Ag2Ga2Sc (space group R-3m, no. 166) | DFT-r2SCAN | Fermi-level density of states 0.31 per eV per atom
PtTc3 (space group P6_3/mmc, no. 194) | DFT-r2SCAN | heat of formation -0.31 eV per atom
N6Np2PuU3 (space group C2/m, no. 12) | DFT-r2SCAN | number of electrons in occupied 2p states per N atom 3.7 | centroid of the occupied N 2p PDOS (EF = 0) -3.78 eV
SiW (space group P4/nmm, no. 129) | DFT-r2SCAN | elastic shear modulus 182 GPa | Young's modulus 442 GPa
CaO5Sn2 (space group P-1, no. 2), (110) slab, outermost layer O, subsurface 2 O, from the bulk band edges | DFT-r2SCAN | CBM depth below vacuum 4.49 eV
Be4HgSe2Te3 (space group R3m, no. 160) | DFT-r2SCAN | atomic volume 22.7 Å³/atom
hexagonal O3Pr2, hole transport | r2SCAN + spin-orbit coupling | Seebeck coefficient at 600 K and a carrier concentration of 1e+18 cm⁻³ 862 uV/K | Seebeck coefficient at 600 K and a carrier concentration of 1e+19 cm⁻³ 663 uV/K | Seebeck coefficient at 600 K and a carrier concentration of 1e+20 cm⁻³ 466 uV/K | Seebeck coefficient at 600 K and a carrier concentration of 1e+21 cm⁻³ 275 uV/K
Zn4As2Se (space group Cmcm) | r2SCAN shifted to the HSE06 gap | calculated onset energy in excess of the band gap Eg 0.31 eV | energy at which direct absorption first reaches 10 per micrometre 2.20 eV | direct optical absorption coefficient α at λ = 589 nm 7.7 per μm | ideal solar cell efficiency η (thickness L = 0.5 μm, direct absorption) 26.3 %
C10H16BrCuN4S2 (space group C2/c) | r2SCAN+rVV10 | calculated Eg^dir 3.13 eV
LaSi2/Cd2SeTe(001) Schottky contact | r2SCAN with HSE06 band edges (remark: this method failed a lab check: a barrier's change between two contacts on one III–V crystal; this method failed a lab check: a barrier's change between two nitrides or other such compounds on Si or Ge) | Schottky barrier to the conduction band -0.453 eV | Schottky barrier to the valence band 1.55 eV
Cmcm CrB(010) on Fm-3m NiO(100) | r2SCAN+rVV10 with HSE06 band edges (remark: this method failed a lab check: a barrier's change between two metals on one substrate) | Schottky barrier to the conduction band 1.50 eV | Schottky barrier to the valence band 3.13 eV
BaMg2Sb2(10-11)/As2Te3(001) | r2SCAN+rVV10 | interfacial work of separation 0.50 J m-2 | shortest interfacial contact distance 2.90 Å | interfacial dipole energy -0.59 eV
CrO(PO4) (space group Cc) | r2SCAN+U | B/G 1.43 | longitudinal sound velocity vL 5.74 km s⁻¹ | transverse sound velocity 3.45 km s⁻¹ | average sound velocity 3.82 km s⁻¹ | Debye temperature 503 K | theoretical minimum κL 1.4 W m⁻¹ K⁻¹
AuGa/Ge(001) Schottky contact | r2SCAN with HSE06 band edges (remark: this method failed its lab check) | Schottky barrier to the conduction band 0.66 eV | Schottky barrier to the valence band -0.01 eV
Bi2O2S3Sr2 (space group C2/m, no. 12), at a temperature of 300 K | DFT-r2SCAN | third-order anharmonic force in classically sampled thermal configurations as a percent of the harmonic force 19 | Γ_4ph as a percentage of Γ_total for heat-carrying phonons 13 | Wigner coherence term as a percentage of total κL 15
Cr3CuO16P4 (space group Pm, no. 6) | r2SCAN+U | saturation magnetic polarisation Js 0.32 T
IF7 (space group Aea2) | r2SCAN+rVV10 shifted to the HSE06 gap | energy at which direct absorption first reaches 1 per micrometre 4.86 eV | calculated onset energy in excess of the band gap Eg 0.62 eV | energy at which direct absorption first reaches 10 per micrometre 5.58 eV | direct optical absorption coefficient α at λ = 589 nm 0.00 per μm | ideal solar cell efficiency η (thickness L = 0.5 μm, direct absorption) 0.0 %
R-3m Al4C3(0001) on P63/mmc MoS2(0001) | r2SCAN+rVV10 with HSE06 band edges | valence band step from the substrate to the film 0.79 eV | conduction band step from the substrate to the film 1.49 eV
Al5Co6Zr (space group Cmmm, no. 65) | DFT-r2SCAN | mean Bader effective charge QB of Zr 1.41 e | mean Bader effective charge QB of Co -1.74 e | mean Bader effective charge QB of Al 1.80 e
LiO12Pu4 (space group C2/m, no. 12) | DFT-r2SCAN | saturation magnetic polarisation Js 0.40 T | spin polarisation P(EF) 100 %
In4Pt (space group Pm-3m, no. 221) | DFT (LDA) | electronic DOS in a window of about ±0.2 eV centered on the Fermi energy 0.589 states/eV per atom
MnNZn (space group R3m, no. 160) | r2SCAN + spin-orbit coupling | magnetocrystalline anisotropy K 0.54 MJ/m³ | magnetic anisotropy energy (MAE) 0.12 meV per magnetic atom
Ta4V2N3 (space group C2/m) | DFT-PBEsol | electronic DOS in a window of about ±0.4 eV centered on the Fermi energy 0.520 states/eV per atom | isotropic shear modulus μ (Hill approximation) 146.5 GPa | E_Hill 376.7 GPa | highest Gamma-point phonon wavenumber of the calculated cell 665.9 cm-1 | ΔH_mix relative to Ta2N (P-31m) and V2N (P-31m) 32.80 meV atom⁻¹ | polycrystalline Poisson's ratio ν (Hill average) 0.286
Co3MnSe4 (space group P-43m, no. 215), at a temperature of 300 K | DFT-r2SCAN | third-order anharmonic force in classically sampled thermal configurations as a percent of the harmonic force 20 | Γ_4ph as a percentage of Γ_total for heat-carrying phonons 8 | Wigner coherence term as a percentage of total κL 1
KPb2Rb3Zn2 (space group Pm, no. 6) | DFT-r2SCAN | calculated Eg^dir 0.66 eV | calculated band-gap energy (incl. SOC) 0.52 eV
CdGaNd (space group P-62m, no. 189), electron transport | DFT-HSE06 | maximum power factor divided by relaxation time at 300 K 1.3 ×10¹⁰ W/(m K² s) | maximum power factor divided by relaxation time at 600 K 6.0 ×10¹⁰ W/(m K² s) | maximum power factor divided by relaxation time at 900 K 12 ×10¹⁰ W/(m K² s)
CaLi2O4Si (space group I-42m, no. 121) | DFT-r2SCAN | E_hull 0.0 meV atom⁻¹ | E_coh 5.57 eV per atom | calculated density 2.97 g/cc
amorphous Ge20Sb7S50Te23 | r2SCAN+rVV10 (remark: a learned potential made the glass; its conductivities tend to be high) | Cahill-Pohl minimum thermal conductivity at 300 K 0.28 W m⁻¹ K⁻¹ | high-T Cahill-Watson-Pohl minimum thermal conductivity 0.28 W m⁻¹ K⁻¹ | longitudinal speed of sound 2.33 km s⁻¹ | S-wave velocity 1.28 km s⁻¹
Y2Ni5B4 (space group C2/m) | DFT-r2SCAN | heat of formation -0.53 eV per atom
CoGeY (space group Pnma, no. 62) | DFT-r2SCAN | Drude plasma energy ħΩ_p 1.64 eV | RMS Fermi velocity 2.01 ×10⁵ m/s | figure of merit ρ0λ 41.6 ×10⁻¹⁶ Ω m² | minimum plasma frequency 1.34 eV | largest intraband plasma frequency 2.00 eV | resistivity × MFP along the best axis 31.5 ×10⁻¹⁶ Ω m²
HfMoCo5Zn2Sn (space group C2/m) | DFT-r2SCAN | calculated density 10.11 g/cc | E_coh 4.26 eV per atom | DOS at the Fermi level 0.407 per eV per atom
CeOsP2 (space group R-3m, no. 166) | DFT-HSE06 | calculated bandgap 0.45 eV